{"formula": "V4Ti3Nb2", "sg": "P-3m1", "case": "(0001) plane strained biaxially by +1%", "xc": "PBEsol", "volume per atom [A^3/atom]": 15.3}